Calculated properties

| Compound | Space group | Case | Functional | Remark | Result |
|---|---|---|---|---|---|
| tetragonal Sn<sub>2</sub>Rh<sub>2</sub>La | #139 | - | r2SCAN | - | ρλ product along the least favorable axis 21.9 ×10⁻¹⁶ Ω m² |
| double perovskite WMgGdNaO<sub>6</sub> | - | - | r2SCAN | - | rms atomic displacement of sodium per Cartesian direction at 0 K 0.067 Å; rms atomic displacement of gadolinium per Cartesian direction at 0 K 0.031 Å; rms atomic displacement of magnesium per Cartesian direction at 0 K 0.048 Å; rms atomic displacement of tungsten per Cartesian direction at 0 K 0.026 Å; rms atomic displacement of oxygen per Cartesian direction at 0 K 0.055 Å |
| half-Heusler RhTiSb | #216 | for T = 300 K | r2SCAN | - | cubic anharmonic force as a percentage of the harmonic force at classical thermal displacements 14; Γ<sub>4ph</sub> as a percentage of Γ<sub>total</sub> for heat-carrying phonons 4; coherences' conductivity κ<sub>C</sub> as a percentage of total lattice thermal conductivity 0.00 |
| trigonal LuTeI | #156 | - | HSE06 | - | calculated E<sub>gap</sub> 2.5 eV |
| cubic Mg<sub>3</sub>CuO<sub>4</sub> | #221 | - | r2SCAN | - | size of the Mg NMR quadrupolar coupling C<sub>Q</sub> 0.636 MHz; highest ν<sub>NQR</sub>(Mg) 0.189 MHz |
| tetragonal HgTlNaF<sub>6</sub> | #102 | - | r2SCAN | - | Bader partial charge averaged over Na sites 0.91 e; Bader partial charge averaged over Tl sites 1.95 e; Bader partial charge averaged over Hg sites 1.37 e; Bader partial charge averaged over F sites -0.70 e |
| bcc Mo(110)/cubic Th<sub>3</sub>P<sub>4</sub>(110) junction | - | - | r²SCAN+rVV10 | - | minimum atom–atom distance between film and substrate 2.35 Å; interface dipole barrier 0.66 eV |
| tetragonal Mn<sub>2</sub>Rb<sub>3</sub>Cl<sub>7</sub> | #139 | - | r²SCAN + spin-orbit coupling | - | magneto-crystalline anisotropy energy density K<sub>MCA</sub> 0.0076 MJ/m³; magnetic anisotropy energy (MAE) 0.0078 meV per magnetic atom |
| tetragonal perovskite TiPbO<sub>3</sub> | - | - | r2SCAN | - | 1D RMS atomic displacement (O, 0 K) 6.1 pm; 1D RMS atomic displacement (O, 300 K) 9.6 pm; 1D RMS atomic displacement (Ti, 0 K) 3.9 pm; 1D RMS atomic displacement (Ti, 300 K) 7.5 pm; 1D RMS atomic displacement (Pb, 0 K) 3.5 pm; 1D RMS atomic displacement (Pb, 300 K) 9.4 pm |
| triclinic SiH<sub>2</sub>SeS | #1 | - | r²SCAN+rVV10 | - | volume per atom 18 A^3/atom |
| rhombohedral BiNaTe<sub>2</sub> | #166 | - | r²SCAN+rVV10 | - | volume per atom 32 A^3/atom |
| tetragonal RhRuSr<sub>2</sub>Ge<sub>2</sub> | #115 | - | r2SCAN | - | mean Bader atomic volume of strontium 22.3 Å^3; mean Bader atomic volume of ruthenium 19.7 Å^3; mean Bader atomic volume of rhodium 19.7 Å^3; mean Bader atomic volume of germanium 27.4 Å^3 |
| orthorhombic InSc<sub>2</sub>YN<sub>4</sub> | #47 | - | WC | doubtful: it includes the strain energy of another functional's geometry | E<sub>f</sub> -1.7 eV atom⁻¹ |
| monoclinic V<sub>2</sub>AtBr<sub>5</sub> | #5 | - | r²SCAN+U+rVV10 | - | volume per atom 30 A^3/atom |
| orthorhombic La<sub>2</sub>CN<sub>3</sub>Cl | #65 | conduction-band electrons | r²SCAN + spin-orbit coupling | - | Seebeck coefficient (1e+18 cm⁻³ doping, 600 K) -618 μV/K; Seebeck coefficient (1e+19 cm⁻³ doping, 600 K) -421 μV/K; Seebeck coefficient (1e+20 cm⁻³ doping, 600 K) -236 μV/K; Seebeck coefficient (1e+21 cm⁻³ doping, 600 K) -92 μV/K |
| InHCl | I4/mmm | - | HSE06 | - | lowest ω<sub>opt</sub>(Γ) (< 0 if imaginary) 25.46 cm-1 |
| orthorhombic ZnNiCoO<sub>4</sub> | #74 | at p = 5 GPa | BEEF-vdW | - | electronic density of states near the Fermi level (within about 0.4 eV) 0.308 states/eV per atom; degree of spin polarisation around E<sub>F</sub> 79.96 %; maximum local spin moment 0.818 Bohr magnetons |
| thortveitite-type Sc<sub>2</sub>Ge<sub>2</sub>O<sub>7</sub> | - | electron trapped by its own lattice distortion | r2SCAN | The perfect crystal gains by a distortion that a defect or a carrier set off in another calculation, so it is probably unstable at 0 K, and these numbers are for the undistorted form | polaron self-trapping energy 1.15 eV; trap level below the conduction band edge 3.70 eV; lattice distortion energy 2.46 eV; hopping energy barrier E<sub>hop</sub> 1.15 eV |
| tetragonal Bi<sub>2</sub>Ba<sub>3</sub>O<sub>6</sub> | #139 | - | r²SCAN+rVV10 | - | volume per atom 19 A^3/atom |
| Hf | P63/mmc | - | PBEsol + spin-orbit coupling | - | a-axis plasma energy 5.1 eV; ħω_p,c 3.8 eV |
| trigonal Ga<sub>2</sub>Au<sub>2</sub>ScY | #164 | - | r2SCAN | - | EFG tensor eigenvalue V<sub>zz</sub> for Y -2.66 ×10²¹ V/m²; EFG asymmetry (Y) 0.00; EFG tensor eigenvalue V<sub>zz</sub> for Sc 0.93 ×10²¹ V/m²; EFG asymmetry (Sc) 0.00; size of the Sc NMR quadrupolar coupling C<sub>Q</sub> 4.97 MHz; highest ν<sub>NQR</sub>(Sc) 1.06 MHz |
| BaAu2GeSe2S2 | C2 | - | r²SCAN+rVV10 and r²SCAN | signs depend on the cell's orientation | e34 coefficient -0.07 C/m²; e36 coefficient -0.05 C/m² |
| brownmillerite In<sub>2</sub>Ba<sub>2</sub>O<sub>5</sub> | - | vacant oxygen site, multiplicity 8, Wyckoff letter c, fractional position 0.01, 0.75, 0.25 | r²SCAN with HSE06 band edges | further charges may be stable | emission FWHM at 300 K for hole capture in charge state +1 0.44 eV |
| monoclinic AlCoCl<sub>6</sub> | #5 | - | r²SCAN+U+rVV10 | - | E above hull 39 meV atom⁻¹; ρ 2.94 g/cm^3 |
| cubic Fe<sub>7</sub>Sc<sub>4</sub>Ge<sub>6</sub> | #229 | - | r2SCAN | - | unscreened Drude plasma energy 2.55 eV; lowest plasmon energy ħω_pl 17.51 eV; negative of the ratio of the real to the imaginary part of the permittivity at 633 nm 0.04; solar absorptance α<sub>s</sub> (opaque) 43 %; luminous transmittance of a 10 nm thick film 27 %; average interband contribution to Im(ε) in the 800–2500 nm range 41 |
| triclinic Pu<sub>2</sub>Cl<sub>8</sub>F | #2 | - | r²SCAN+rVV10 | - | E above hull 103 meV atom⁻¹; cohesive energy E<sub>c</sub> 3.78 eV atom⁻¹; ρ 4.77 g/cm^3; heat of formation with spin-orbit effects included -2.092 eV atom⁻¹ |
| rutile (TiO<sub>2</sub>) | - | niobium-for-titanium substitution adjacent to interstitial hydrogen | HSE06 | sensitive to the host's soft mode | net spin moment at charge +2 0 Bohr magnetons; net spin moment at charge 0 2 Bohr magnetons |
| BiMg2VO6 | Pnma | - | LDA | - | calculated E<sub>gap</sub> 3.2 eV |
| rhombohedral Sn<sub>6</sub>AuPt<sub>3</sub> | #166 | - | r2SCAN | - | N_5d(E<sub>F</sub>) of Pt in states/(eV·Pt atom) 0.19; N_5d(E<sub>F</sub>) of Au in states/(eV·Au atom) 0.10; N_5s(E<sub>F</sub>) of Sn in states/(eV·Sn atom) 0.093; N_5p(E<sub>F</sub>) of Sn in states/(eV·Sn atom) 0.25 |
| La7Ir5 | C2/m | - | r2SCAN | - | modulus of rigidity (G) 21 GPa; Young's modulus of elasticity 58 GPa |
| CdZn4Te4Se | Imm2 | - | an optimally tuned hybrid (PBE-based, with a spin-orbit correction) | - | calculated energy difference ΔE<sub>g</sub> between the smallest direct and fundamental band gaps using the optimally tuned (OT) hybrid 0.00 eV |
| tetragonal BiInNi<sub>2</sub>Hf<sub>2</sub> | #122 | - | r2SCAN | - | DOS effective mass m<sub>d</sub>* of the conduction band 1.1 m_0; effective DOS N<sub>c</sub> (T = 300 K) 3e+19 per cm³; energy separation to the next conduction band 0.00 eV; hole effective mass m<sub>p</sub>* 0.74 m_0; hole density-of-states effective mass 2.4 m_0; effective density of states in the valence band at 300 K 9.1e+19 per cm³ |